Computed values

Sr2CoOsO6 in P-1 by r2SCAN+U => distance to the convex hull 0.0 meV per atom, D(EF) 0.15 per eV per atom, γ_bare 3.6 mJ/(mol K²), volumetric mass density 7.03 g cm⁻³, formation energy per atom including spin-orbit coupling -2.182 eV atom⁻¹
Hf6MoPd in I4/mmm by r²SCAN => distance to the convex hull 80 meV per atom, atomization energy per atom 6.13 eV atom⁻¹, D(EF) 1.12 per eV per atom, γ_bare 21.20 mJ/(mol K²), volumetric mass density 13.15 g cm⁻³, formation energy per atom including spin-orbit coupling -0.149 eV atom⁻¹